Computed values

Hf2Ni3CuAl2 [P3m1] was studied in DFT-r2SCAN, where its volume of the unit cell equals 115.2 Å³, its number of atoms in the cell equals 8 and its volume per atom equals 14.40 Å³. CuIn3 [R-3m] was studied in SevenNet-l3i5 (machine-learned potential), where its volume of the unit cell (hexagonal axes) equals 273.4 Å³, its number of formula units Z equals 3 and its volume per atom equals 22.78 Å³. Within DFT-r2SCAN, Sr2MnMoO6 [I4/mmm] is found to have a volume of the unit cell (Z = 2) of 245.0 Å³. Within PET-OMAD-S (machine-learned potential), L12 NbZn3 is found to have a volume of the unit cell of 58.32 Å³ and a number of atoms in the cell of 4. Sc4TiAsTe2 [P2/m] was studied in r2SCAN+rVV10 (remark: not the ground state), where its volume of the unit cell equals 189.7 Å³ and its number of atoms in the cell equals 8. Ni2Ag3 [R-3m] was studied in r2SCAN+rVV10, where its volume of the unit cell (hexagonal axes) equals 216.1 Å³ and its number of formula units Z equals 3. Y4C2SeS [R3m] was studied in SevenNet-0 (machine-learned potential), where its volume of the unit cell (hexagonal axes) equals 953.7 Å³ and its number of formula units Z equals 6. Within DFT-r2SCAN, Nb2Ru3Al [Cmmm] is found to have a volume of the unit cell (12 atoms) of 179.4 Å³. Within rev-vdW-DF2, NbS2 (niobium disulfide) [P-6m2] is found to have a volume of the unit cell of 228.2 Å³, a number of atoms in the cell of 12 and a volume per atom of 19.02 Å³. trigonal GST-147 was studied in rev-vdW-DF2, where its volume of the unit cell equals 379.4 Å³ and its number of formula units Z equals 1. Within DFT-PBEsol, ZnMn2TiO6 [R3] is found to have a volume of the unit cell (hexagonal axes) of 296.6 Å³ and a number of formula units Z of 3. Within DFT (LDA), InScN2 [P3m1] is found to have a volume of the unit cell (4 atoms) of 56.97 Å³ and a volume per atom of 14.24 Å³.